Simulation summary

CdSnSTe [P21/m]
functional: PBEsol
unit cell volume (Z = 2): 201.2 Å³
volume per atom: 25.14 Å³

antifluorite Li2S [Fm-3m]
functional: rVV10
unit cell volume: 184.7 Å³
number of formula units Z: 4
volume per atom: 15.39 Å³

DyBS3 [P63/m]
functional: r2SCAN
unit cell volume: 225.1 Å³
number of formula units Z: 2

TiRh4Zn2Ga [P4/mmm]
functional: PBEsol
unit cell volume (Z = 1): 107.1 Å³

TaVMo2O11 [R3m]
functional: PBE+D3(BJ)
unit cell volume (hexagonal axes): 668.3 Å³
number of formula units Z: 3
volume per atom: 14.85 Å³

ordered Al0.5In1.5O3 [R3]
functional: PET-OMat-S (machine-learned potential)
unit cell volume (hexagonal axes): 359.0 Å³
number of atoms in the cell: 30
volume per atom: 11.97 Å³

RbCuTiSeS2 [P21/m]
functional: r2SCAN
unit cell volume: 276.1 Å³
number of atoms in the cell: 12
volume per atom: 23.01 Å³

BaCo3Pb2 [P6/mmm]
functional: PBEsol
unit cell volume: 117.9 Å³
number of atoms in the cell: 6

Sc3CoC4 [Immm]
functional: LDA
unit cell volume: 168.5 Å³
number of atoms in the cell: 16
volume per atom: 10.53 Å³

NdS3 [Cmcm]
functional: BEEF-vdW
unit cell volume (Z = 4): 351.7 Å³

rocksalt RbBr [Fm-3m]
functional: SevenNet-l3i5+D3(BJ) (machine-learned potential)
unit cell volume (Z = 4): 325.6 Å³

YSi2 [Fddd]
functional: PBEsol
unit cell volume (Z = 8): 448.7 Å³

LiAuSi2 [P-6m2]
functional: LDA
unit cell volume (Z = 1): 106.4 Å³
volume per atom: 26.59 Å³

Zn2SSe [F-43m]
functional: PBE
unit cell volume: 1392 Å³
number of formula units Z: 16

Zr3NiPtCuAl3 [P-6]
functional: r2SCAN
unit cell volume (9 atoms): 150.2 Å³

HfZr2Zn3 [I4/mmm]
functional: PBEsol
unit cell volume (Z = 4): 423.0 Å³
volume per atom: 17.63 Å³

CdHg3Se2Te2 [Cmm2]
functional: revM06
unit cell volume (16 atoms): 515.9 Å³

SiWCN [P3m1]
functional: r2SCAN
unit cell volume: 43.43 Å³
number of atoms in the cell: 4

Th(SeO3)(SeO4) [P21/c]
functional: r2SCAN
unit cell volume (Z = 4): 598.4 Å³

BAl3N4 [Cm]
functional: PBEsol
unit cell volume: 148.9 Å³
number of formula units Z: 2

GeSnO4 [Cc]
functional: PBEsol
unit cell volume: 450.4 Å³
number of formula units Z: 4
volume per atom: 18.77 Å³

RuGeO4 [Cmmm]
functional: PBE
unit cell volume (12 atoms): 124.3 Å³

ErSF [P4/nmm]
functional: r2SCAN
unit cell volume: 93.90 Å³
number of atoms in the cell: 6

Hf3Pd4Sn4 [P-43m]
functional: r2SCAN
unit cell volume: 252.1 Å³
number of formula units Z: 1

Zr2AuAl2 [P4/mbm]
functional: PET-OMat-S (machine-learned potential)
unit cell volume (10 atoms): 189.7 Å³

ordered Ba0.25Sr0.75O [Pm-3m]
functional: MACE-MPA-0 (machine-learned potential)
unit cell volume: 149.9 Å³
number of atoms in the cell: 8

Cu2O [Pn-3m]
functional: r2SCAN
unit cell volume (Z = 2): 76.56 Å³

BaFCl [P-6m2]
functional: PET-OMAD-S (machine-learned potential)
unit cell volume (Z = 1): 72.40 Å³

Ca2As [I4/mmm]
functional: SevenNet-l3i5+D3(BJ) (machine-learned potential)
unit cell volume (12 atoms): 316.8 Å³

Ca2MgRh3 [P63/mmc]
functional: MACE-MPA-0 (machine-learned potential)
unit cell volume: 228.9 Å³
number of atoms in the cell: 12

Ti3SnO8 [C222]
functional: rigid-ion Morse (force field)
unit cell volume: 284.7 Å³
number of formula units Z: 2

MoRhNi2 [P4/mmm]
functional: PBEsol
unit cell volume: 49.38 Å³
number of atoms in the cell: 4
volume per atom: 12.35 Å³